KGdP4O12 (space group C2/c)
functional: r2SCAN meta-GGA
energy difference from the first conduction band to the next with the same spin: 0.00 eV
opposite-spin CB edge relative to the overall CB minimum: 1.16 eV
m_h: 7.8 m_e
m_h* (DOS): 8.9 m_e
VB effective density of states at room temperature: 6.7e+20 cm^-3
energy separation to the next valence band of the same spin: 0.00 eV